Simulation summary

formula & theory & highest spin magnetic moment μ$_{spin}$ in any atom-centred sphere with 4f moments left out [μB] \\
\hline
A-site-ordered perovskite ErCu3Fe4O12 & r2SCAN+U & 3.89 \\